DFT results

According to DFT (PBE), delafossite AgTaN2 (R-3m) has a conventional cell volume (hexagonal axes) of 164.0 Å³ and a number of atoms in the cell of 12.

At the r2SCAN meta-GGA level, NaZnGe (Imm2) shows a conventional cell volume of 231.8 Å³ and a number of atoms in the cell of 12.

According to r2SCAN meta-GGA, Sc13Mg3 (Amm2) has a conventional cell volume (Z = 2) of 785.6 Å³.

According to r2SCAN meta-GGA, LiTiPtGa (P-43m) has a conventional cell volume (16 atoms) of 232.0 Å³.

At the HSE06 hybrid DFT level, Sc4As3S (Cmmm) shows a conventional cell volume of 315.2 Å³, a number of formula units Z of 2 and a volume per atom of 19.70 Å³.

According to r2SCAN meta-GGA, MgPd2Al (P4/mmm) has a conventional cell volume (4 atoms) of 60.00 Å³ and a volume per atom of 15.00 Å³.

According to r2SCAN+rVV10, HfCo6Si6 (P6/mmm) has a conventional cell volume (Z = 1) of 151.1 Å³.

According to HSE06+D3(BJ), TiReS3Se (R3m) has a conventional cell volume (hexagonal axes, Z = 3) of 312.0 Å³ and a volume per atom of 17.33 Å³.

At the r2SCAN+rVV10 level, CsCu2Si (P6_3/mmc) shows a conventional cell volume (Z = 2) of 190.6 Å³.

According to r2SCAN meta-GGA, PrNiSb (P6_3/mmc) has a conventional cell volume of 138.9 Å³, a number of formula units Z of 2 and a volume per atom of 23.15 Å³.

At the r2SCAN meta-GGA level, Sc3Bi2Te (P6_3/mmc) shows a conventional cell volume of 320.2 Å³ and a number of formula units Z of 2.

At the HSE06 hybrid DFT level, LuAlSi2 (P-3m1) shows a conventional cell volume of 151.1 Å³ and a number of formula units Z of 2.

According to DFT (PBEsol), TiRuFeGe (F-43m) has a conventional cell volume (Z = 4) of 203.3 Å³.

At the r2SCAN meta-GGA level, Ge31As12 (R32) shows a conventional cell volume (hexagonal axes, Z = 3) of 3434 Å³ and a volume per atom of 26.62 Å³.

According to r2SCAN meta-GGA, RuCo2AgCu4 (R-3m) has a conventional cell volume (hexagonal axes, Z = 3) of 300.6 Å³.

According to r2SCAN+rVV10, ZnSnO2 (Pnnm) has a conventional cell volume of 248.3 Å³ and a number of formula units Z of 4.